Calculated properties

With DFT-r2SCAN, we obtain for orthorhombic CaAg₅Ga₂ (space group Immm) an imaginary dielectric function ε2 (interband only) at 3 eV of 4.9 and an imaginary dielectric function ε2 (interband only) at 5 eV of 5.3.
Calculations on tetragonal Pd₇AgAs₂ (space group I4/mmm) with DFT-r2SCAN yield an imaginary dielectric function ε2 (interband only) at 0.5 eV of 91, an imaginary dielectric function ε2 (interband only) at 0.75 eV of 47, an imaginary dielectric function ε2 (interband only) at 1 eV of 35, an imaginary dielectric function ε2 (interband only) at 1.25 eV of 28, an imaginary dielectric function ε2 (interband only) at 1.5 eV of 17 and an imaginary dielectric function ε2 (interband only) at 2 eV of 15.
With DFT-r2SCAN, we obtain for tetragonal HfTaFe (space group I4mm) an imaginary dielectric function ε2 (interband only) at 0.5 eV of 43, an imaginary dielectric function ε2 (interband only) at 0.75 eV of 34, an imaginary dielectric function ε2 (interband only) at 1 eV of 30, an imaginary dielectric function ε2 (interband only) at 1.25 eV of 28, an imaginary dielectric function ε2 (interband only) at 1.5 eV of 28 and an imaginary dielectric function ε2 (interband only) at 2 eV of 28.
With DFT-r2SCAN, we obtain for tetragonal CuAg₂Au (space group I4/mmm) an imaginary dielectric function ε2 (interband only) at 0.5 eV of 88, an imaginary dielectric function ε2 (interband only) at 0.75 eV of 27, an imaginary dielectric function ε2 (interband only) at 1 eV of 9.9, an imaginary dielectric function ε2 (interband only) at 1.25 eV of 4.8, an imaginary dielectric function ε2 (interband only) at 1.5 eV of 2.6 and an imaginary dielectric function ε2 (interband only) at 2 eV of 2.4.
Calculations on monoclinic AgAu₂Sn₄ (space group C2/m) with DFT-r2SCAN yield an imaginary dielectric function ε2 (interband only) at 0.5 eV of 114, an imaginary dielectric function ε2 (interband only) at 0.75 eV of 81, an imaginary dielectric function ε2 (interband only) at 1 eV of 49, an imaginary dielectric function ε2 (interband only) at 1.25 eV of 42, an imaginary dielectric function ε2 (interband only) at 1.5 eV of 34 and an imaginary dielectric function ε2 (interband only) at 2 eV of 24.
With DFT-r2SCAN, we obtain for tetragonal Rh₃Ir₂Zn (space group P4/mmm) an imaginary dielectric function ε2 (interband only) at 3 eV of 16 and an imaginary dielectric function ε2 (interband only) at 5 eV of 5.5.
With DFT-r2SCAN, we obtain for tetragonal CaSc₂Ni₃ (space group P4/mmm) an imaginary dielectric function ε2 (interband only) at 3 eV of 9.6 and an imaginary dielectric function ε2 (interband only) at 5 eV of 8.9.
Calculations on Sr3PdCu (space group P21/m) with DFT-r2SCAN yield an imaginary dielectric function ε2 (interband only) at 3 eV of 5.6 and an imaginary dielectric function ε2 (interband only) at 5 eV of 2.6.
Calculations on hexagonal Y₃RhGa₃Sn₂ (space group P6̄2m) with DFT-r2SCAN yield an imaginary dielectric function ε2 (interband only) at 3 eV of 19 and an imaginary dielectric function ε2 (interband only) at 5 eV of 7.2.
Calculations on tetragonal CaLa₂YIr (space group P4/mmm) with DFT-r2SCAN yield an imaginary dielectric function ε2 (interband only) at 0.5 eV of 47, an imaginary dielectric function ε2 (interband only) at 0.75 eV of 35, an imaginary dielectric function ε2 (interband only) at 1 eV of 30, an imaginary dielectric function ε2 (interband only) at 1.25 eV of 26, an imaginary dielectric function ε2 (interband only) at 1.5 eV of 17 and an imaginary dielectric function ε2 (interband only) at 2 eV of 16.
Calculations on cubic AuSbAs (space group P2₁3) with DFT-r2SCAN yield an imaginary dielectric function ε2 (interband only) at 0.5 eV of 69, an imaginary dielectric function ε2 (interband only) at 0.75 eV of 36, an imaginary dielectric function ε2 (interband only) at 1 eV of 24, an imaginary dielectric function ε2 (interband only) at 1.25 eV of 26, an imaginary dielectric function ε2 (interband only) at 1.5 eV of 31 and an imaginary dielectric function ε2 (interband only) at 2 eV of 30.
With DFT-r2SCAN, we obtain for rhombohedral Yb₂FeAl₃ (space group R3̄m) an imaginary dielectric function ε2 (interband only) at 0.5 eV of 65, an imaginary dielectric function ε2 (interband only) at 0.75 eV of 61, an imaginary dielectric function ε2 (interband only) at 1 eV of 39, an imaginary dielectric function ε2 (interband only) at 1.25 eV of 34, an imaginary dielectric function ε2 (interband only) at 1.5 eV of 28 and an imaginary dielectric function ε2 (interband only) at 2 eV of 19.
With r2SCAN+rVV10, we obtain for hexagonal BaPdSb (space group P6₃/mmc) an imaginary dielectric function ε2 (interband only) at 3 eV of 4.5 and an imaginary dielectric function ε2 (interband only) at 5 eV of 6.3.
With DFT-r2SCAN, we obtain for monoclinic Zr₂GaSi (space group P2₁/m) an imaginary dielectric function ε2 (interband only) at 3 eV of 14 and an imaginary dielectric function ε2 (interband only) at 5 eV of 9.3.
Calculations on tetragonal Sr₅Pb₃ (space group I4/mcm) with DFT-r2SCAN yield an imaginary dielectric function ε2 (interband only) at 0.5 eV of 5.3, an imaginary dielectric function ε2 (interband only) at 0.75 eV of 8.4, an imaginary dielectric function ε2 (interband only) at 1 eV of 9.1, an imaginary dielectric function ε2 (interband only) at 1.25 eV of 10, an imaginary dielectric function ε2 (interband only) at 1.5 eV of 11 and an imaginary dielectric function ε2 (interband only) at 2 eV of 26.
With DFT-r2SCAN, we obtain for tetragonal Mg₅In₄Al (space group P4/mmm) an imaginary dielectric function ε2 (interband only) at 3 eV of 5.8 and an imaginary dielectric function ε2 (interband only) at 5 eV of 0.87.